Computed values

YScIrO6 [P-31c]
functional: DFT (r2SCAN)
remark: without LO-TO splitting
maximum zone-center phonon frequency (no LO-TO splitting): 735 cm-1

Cs2TaNiSe4 [C2/c]
functional: r²SCAN+rVV10
hole effective mass along b: 2.8 mₑ
m_h at 7° to [001]: 20 mₑ

Sr2YCoO6 [I4/mmm]
functional: r²SCAN+U
average volume per atom: 12.9 Å³/atom

ScMoFe4 [F-43m]
functional: PET-OMat-S (machine-learned potential)
remark: without LO-TO splitting
maximum zone-center phonon frequency (no LO-TO splitting): 360 cm-1

MnAu12Al6 [R-3]
functional: DFT (r2SCAN)
maximum ρλ over the transport axes: 19.7 ×10⁻¹⁶ Ω m²
transport spin polarization P_t: 6 %

MnAu2 [I4/mmm]
functional: LDA (VWN)
mean density of states in a window of roughly ±0.4 eV centred on E_F: 0.365 states/eV per atom
spin polarization near E_F: -11.09 %
maximum site-projected spin moment: 3.837 μB
lab value: ordered moment 3 μB (CaC2 type, for Mn)

Cd(0001) on Ta2C(01−11) (anti-CdI2 structure)
functional: r²SCAN+rVV10
interfacial work of separation: 1.92 J/m²
work of adhesion W_ad (at most 2γ_metal): 0.92 J/m²
Young contact angle θ_Y: 0 deg
equilibrium interfacial distance d_0: 2.46 angstrom

YZrPt [P4/nmm]
functional: DFT (PBEsol)
ρ_0λ within the basal plane: 12.39 10⁻¹⁶ Ω m²
ρλ along the c-axis: 17.86 10⁻¹⁶ Ω m²
Poisson's ratio (Voigt–Reuss–Hill average): 0.360
speed of sound (longitudinal, polycrystalline): 4.003 km/s
polycrystalline transverse sound velocity: 1.870 km/s
Debye temperature from elastic constants: 218.6 K

LaTi11O20 [P-1]
functional: r²SCAN+U
Pugh ratio (K/G): 2.06
longitudinal elastic wave velocity (v_l): 7.41 km/s
speed of sound (transverse waves): 4.02 km/s
v_m: 4.49 km/s
Debye temperature: 598 K
minimum phonon thermal conductivity: 1.7 W/(m K)

Li2YAlSe2S2 [C2]
functional: hybrid DFT (HSE06)
average volume per atom: 23.9 Å³/atom

La3Al2O7 [I4/mmm]
functional: DFT (r2SCAN)
theoretical density: 6.73 g/cm^3
formation energy with respect to competing phases: 63 meV atom⁻¹
crystal binding energy relative to isolated atoms: 6.72 eV atom⁻¹
DOS at E_F: 0.19 per eV per atom

Au2CuSn [R3m]
functional: DFT (r2SCAN)
Fermi-level density of states g(E_F) in the presence of SOC: 0.32 per eV per atom